Simulation summary

## Sr(SCN)2 (space group C2/c), N vacancy
hybrid DFT (HSE06) results
(+1/0) CTL above the VBM: 2.21 eV
(+1/0) CTL below the CBM: 2.80 eV
(0/−2) CTL above the VBM: 3.54 eV
(0/−2) CTL below the CBM: 1.47 eV
(−2/−3) CTL above the VBM: 4.79 eV
(−2/−3) CTL below the CBM: 0.22 eV

## InGa3O6 (space group P-1), interstitial H
hybrid DFT (HSE06) results
(+1/0) CTL above the VBM: 3.73 eV
(+1/0) CTL below the CBM: 0.03 eV

## monoclinic HfO₂, N_O-F_O complex
PBE0 results
remark: F_O–N_O(+6) may not be converged
(+6/+5) CTL above the VBM: 0.69 eV

## α-Bi₂O₅Se, point defect V_O, 4a site at (0, 0, 0.25)
DD-RSH-CAM results
remark: further charges may be stable
(+2/0) CTL above the VBM: 3.24 eV
(+2/0) CTL below the CBM: 1.64 eV

## CaAlTaO5 (space group C2/c), N on O's site, site 4e at 0 0.07 0.25
r2SCAN with HSE06 band edges results
remark: further charges may be stable
(+3/+2) CTL above the VBM: 1.38 eV
(+3/+2) CTL below the CBM: 4.16 eV
(+2/0) CTL above the VBM: 1.77 eV
(+2/0) CTL below the CBM: 3.77 eV
(0/−1) CTL above the VBM: 2.22 eV
(0/−1) CTL below the CBM: 3.33 eV

## LaMgO₆SrTa (space group Pc, no. 7), point defect Hᵢ
hybrid DFT (HSE06) results
(+1/−1) CTL above the VBM: 4.12 eV
(+1/−1) CTL below the CBM: 1.68 eV

## BaNb2O6 (space group Pbam), interstitial H
DD-RSH-CAM results
(+1/0) CTL above the VBM: 4.65 eV
(+1/0) CTL below the CBM: 0.48 eV
(0/−1) CTL above the VBM: 4.77 eV
(0/−1) CTL below the CBM: 0.36 eV

## rutile SnO2 (space group P42/mnm), La on Sn's site
DD-RSH-CAM results
remark: further charges may be stable
(0/−1) CTL above the VBM: 1.86 eV
(0/−1) CTL below the CBM: 2.29 eV

## rutile GeO2 (space group P42/mnm), Si on Ge's site next to a vacancy of Ge
PBE0 results
remark: the host may rearrange around Si_Ge–v_Ge(0); Si_Ge–v_Ge can rearrange into a lower defect
(0/−2) CTL above the VBM: 2.00 eV

## BiPSr₂Zn (space group P2₁/m, no. 11), point defect V_Zn
hybrid DFT (HSE06) results
remark: further charges may be stable
(0/−2) CTL above the VBM: 0.28 eV
(0/−2) CTL below the CBM: 0.55 eV

## BeSeO₃·H₂O (space group P2₁2₁2₁, no. 19), point defect Beᵢ
DD-RSH-CAM results
(+2/+1) CTL above the VBM: 3.91 eV
(+2/+1) CTL below the CBM: 4.99 eV
(+1/0) CTL above the VBM: 4.29 eV
(+1/0) CTL below the CBM: 4.60 eV
(0/−1) CTL above the VBM: 5.93 eV
(0/−1) CTL below the CBM: 2.96 eV

## Ba2BiSbO6 (space group R-3), N on O's site
hybrid DFT (HSE06) results
(+3/+2) CTL above the VBM: 0.03 eV
(+3/+2) CTL below the CBM: 2.84 eV
(0/−1) CTL above the VBM: 0.58 eV
(0/−1) CTL below the CBM: 2.29 eV

## Dy2ZnS4 (space group Pnma), Zn on S's site, site 8d at 0.17 0.52 0.25
hybrid DFT (HSE06) results
remark: further charges may be stable; 4f levels left out
(+4/+2) CTL above the VBM: 1.35 eV
(+4/+2) CTL below the CBM: 1.97 eV
(+2/0) CTL above the VBM: 2.51 eV
(+2/0) CTL below the CBM: 0.81 eV
(0/−1) CTL above the VBM: 3.20 eV
(0/−1) CTL below the CBM: 0.12 eV

## chalcopyrite AgGaSe₂, point defect F_Se
r2SCAN with HSE06 band edges results
(+1/−1) CTL above the VBM: 1.12 eV
(+1/−1) CTL below the CBM: 0.28 eV

## AsInSe₃ (space group Cmc2₁, no. 36), point defect Sn_As
r2SCAN+rVV10 with HSE06 band edges results
remark: further charges may be stable
(+1/−1) CTL above the VBM: 0.67 eV
(+1/−1) CTL below the CBM: 0.55 eV

## Al₇FO₁₆Sr₆ (space group I4̄2d, no. 122), point defect Cl_O, Wyck. 16e, frac. coords [0.07, 0.19, 0.31]
r2SCAN with HSE06 band edges results
(+1/0) CTL above the VBM: 3.90 eV
(+1/0) CTL below the CBM: 1.36 eV
(0/−1) CTL above the VBM: 4.17 eV
(0/−1) CTL below the CBM: 1.10 eV